First-principles data

GaB2N2As (P3m1) (on the lattice of GaB2N2P) was studied in rVV10, where its density of states within about 0.4 eV of the Fermi level equals 0.147 states/eV per atom.

the gadolinium titanium oxide Gd2Ti4O11 (C2/c) (evaluated at temperature T = 300 K) was studied in DFT (r2SCAN), where its cubic forces at classical thermal displacements percent of harmonic equals 14, its four phonon percent of heat carrying phonons scattering equals 10 and its tunnelling percent of conductivity equals 22.

Within DFT (PBEsol), Zr4NbN5 (R-3m) is found to have an energy of formation of -1.82 eV per atom.

Within DFT (r2SCAN), Mg4Pt2GaAl intermetallic (P-6m2) is found to have a field gradient Vzz (Ga) of 14.8 ×10²¹ V/m², a field gradient's asymmetry (Ga) of 0.00, a quadrupole coupling size (Ga) of 61.3 MHz, a highest NQR line (Ga) of 30.6 MHz, a field gradient Vzz (Al) of 5.36 ×10²¹ V/m² and a field gradient's asymmetry (Al) of 0.00.

Within r2SCAN + SOC, C6H2CaO4S (Pbcm) is found to have a r2SCAN gap with the coupling of 2.99 eV.

Within DFT (r2SCAN), FePdAgAu intermetallic (P4mm) is found to have an elastic constant (C11) of 214 GPa, an elastic constant (C12) of 99.9 GPa, an elastic constant (C13) of 125 GPa, an elastic constant (C33) of 175 GPa, an elastic constant (C44) of 55.5 GPa and an elastic constant (C66) of 28.0 GPa.

Within DFT (r2SCAN), URh6In intermetallic (P4/mmm) is found to have a field gradient Vzz (In) of 2.77 ×10²¹ V/m², a field gradient's asymmetry (In) of 0.00, a quadrupole coupling size (In) of 51.7 MHz and a highest NQR line (In) of 8.62 MHz.

Within DFT (r2SCAN), LiTi2Ta6Nb10C15S6 (P-31m) is found to have a mean surface energy of the equilibrium shape of 0.60 J/m², a share of the equilibrium shape on its main form of face of 76 %, a flatness of the equilibrium shape of 6.26, an elongation of the equilibrium shape of 1, a sphericity of the equilibrium shape of 0.54 and a formation energy of a 5 nm particle of -0.772 eV per atom.